Crystal; Space group; Case; Method; Remark; Theoretical Eg [eV]; expt.
monoclinic CsK2Cu3C6; C2/m; -; evGW0@r²SCAN; -; 3.57; -
hexagonal CaGdNi2P2; P63/mmc; -; r²SCAN; -; 0.00; -
monoclinic Mn2Au4Cu3; C2/m; -; HISS; -; 0.00; -
Zr9C2N4; P-3c1; -; r²SCAN; -; 0.00; -
rhombohedral Ag3Al2F9; R-3c; -; HSE; -; 4.45; -
orthorhombic Y2Ru2In; Immm; -; r²SCAN; -; 0.00; -
CuInGe2P4; P212121; -; r²SCAN+rVV10; -; 0.54; -
triclinic AgSeO4; P-1; same cell size and shape as AgSO4; OFR2; -; 0.00; -
tetragonal Zr3Cu4Ge6; I4/mmm; -; r²SCAN; -; 0.00; -
SrPd5Ga2; Immm; +2.4% biaxial strain in the (100) plane, other dimensions held; GGA-PBEsol; -; 0.00; -
rutile SnO2; -; -; WC; -; 1.07; band gap = 3.5 eV (n-type electrode)
tetragonal Sc2RuZn2(101) slab; I4/mmm; 9.4 Å slab; r²SCAN; -; 0.00; -
Lu17Al6VO36; P1; -; HSE; -; 3.68; -
Pb5SnS6; P2/m; -; DFT-LDA; doubtful: the gap is so narrow that the bands may be crossed or inverted; 0.06; -
YTi3Al8; R3m; -; HSE; -; 0.00; -
triclinic As2S3; P-1; +1.5% axial strain in the [010] direction; sX-LDA; -; 2.42; unstrained As2S3 (amorphous, glass): band gap = 2.5 eV